First-principles data

Formula, Symmetry, System, Method, Result
As2Ba5, #15, "Sr on the Ba site (4-fold site), doped with 5% strontium", DFT-r2SCAN, D(E) averaged from about 0.4 eV below to about 0.4 eV above EF 0.838 states/eV per atom
C2NZr3, #164, -, DFT-r2SCAN, phonon energy at which the cumulative resistivity at 77 K reaches 50% of its total 23 meV
scheelite-type potassium perruthenate, -, -, PBEsol+U, "ωLO,max 907 cm-1"
BGa3P4, #115, -, DFT-HSE06, cell volume per atom 18.0 Å³ per atom